UGaCsI<sub>6</sub> in P-31c, no. 163; r2SCAN+U; number of 5f electrons per uranium atom in filled states 2.8; U 5f-band center vs. VBM (occupied states) -1.15 eV; number of 5p electrons per iodine atom in filled states 5.3; I 5p-band center vs. VBM (occupied states) -1.72 eV
RuTl<sub>3</sub>Br<sub>7</sub> in P1, no. 1; HSE06; computed E<sub>g</sub> 1.21 eV
CuPt<sub>2</sub>Ti in I4/mmm, no. 139; r²SCAN (remark: without LO-TO splitting); highest phonon wavenumber at q = 0 (without LO–TO splitting) 238 cm⁻¹
WMg<sub>3</sub>N<sub>4</sub> in Pmn2<sub>1</sub>, no. 31, Nb<sub>W</sub> defect, in the growth that favours it most; r2SCAN with HSE06 band edges; ΔE<sub>f</sub>(q = 0) with the Fermi energy at the VBM 2.24 eV; ΔE<sub>f</sub>(q = -1) with the Fermi energy at the VBM 3.23 eV